Simulation summary

[r2SCAN] TmFePd6 (space group Fm-3m, no. 225): conventional cell volume = 496.6 Å³, number of formula units Z = 4